monoclinic TcSe2O6 (P2_1/c) was studied in r2SCAN, where its VB1–VB2 splitting in the spin channel of the VBM equals 0.13 eV.
tetragonal CuPtLa2As2O2 (P-4m2) was studied in r2SCAN, where its O 2p projected DOS at the Fermi level (states/eV per O atom) equals 0.040.
Within PBEsol+SOC, trigonal RhFeBaO6 (P312) (P = 4.5 GPa) (remark: doubtful) is found to have a net magnetization of 0.12 Bohr magnetons per atom.
Within r2SCAN+SOC, the (10-10) surface of Mg3La3Ir2Au (P-62m) (6.5 Å film) is found to have an E_vac − EF of 2.66 eV.
orthorhombic IrRhCrV (Pmmm) was studied in r2SCAN, where its d ln M/d ln V equals 1.52 and its bulk modulus −V(∂P/∂V) equals 241 GPa.
orthorhombic Ni3RhSi2 (Pmc2_1) was studied in optPBE-vdW, where its DOS near EF (about ±0.4 eV) equals 0.321 states/eV per atom.
Within r2SCAN, tetragonal CoLiP (P4/nmm) is found to have a formation energy from the elements of -0.65 eV per atom.
orthorhombic PtCs2Cl2Br2 (Pmm2) (biaxially strained by -3% in the (001) plane) was studied in rev-vdW-DF2, where its ΔE vs. the undeformed cell equals 5.950 meV atom⁻¹ and its average in-plane stress (tensile positive) equals -0.849 GPa.